compound; functional; remark; result
amorphous hafnium strontium oxide (Sr/(Hf+Sr) = 0.26); r2SCAN+rVV10; a learned potential made the glass; "average Born dynamical charge of hafnium 4.72 e; average Born dynamical charge of oxygen -2.40 e; average Born dynamical charge of strontium 2.61 e"
amorphous Ge–Te–Se (23 at.% Ge, 44 at.% Te and 33 at.% Se); r2SCAN+rVV10; a learned potential made the glass; "average Born dynamical charge of germanium 2.37 e; average Born dynamical charge of selenium -1.41 e; average Born dynamical charge of tellurium -0.16 e"
amorphous hafnium aluminum oxide (Al/(Hf+Al) = 0.29); r2SCAN+rVV10; a learned potential made the glass; "average Born dynamical charge of aluminum 3.01 e; average Born dynamical charge of hafnium 4.88 e; average Born dynamical charge of oxygen -2.34 e"
amorphous Ge20As19Se37S24; r2SCAN+rVV10; a learned potential made the glass; "average Born dynamical charge of arsenic 1.29 e; average Born dynamical charge of germanium 2.55 e; average Born dynamical charge of sulfur -1.47 e; average Born dynamical charge of selenium -1.11 e"
amorphous Ge–As–Te–Se (15 at.% Ge, 10 at.% As, 46 at.% Te and 29 at.% Se); r2SCAN+rVV10; a learned potential made the glass; "average Born dynamical charge of arsenic 1.33 e; average Born dynamical charge of germanium 2.40 e; average Born dynamical charge of selenium -1.44 e; average Born dynamical charge of tellurium -0.18 e"